Simulation summary

| Formula | Space group | Theory | Remark | Result |
|---|---|---|---|---|
| ZnCd3Se2Te2 | Amm2 | GGA-PBEsol | - | cell volume V 471.5 Å³; number of atoms in the cell 16 |
| L10 GaMn | P4/mmm | GGA-PBEsol | not the ground state | cell volume V (2 atoms) 25.51 Å³; volume per atom 12.76 Å³ |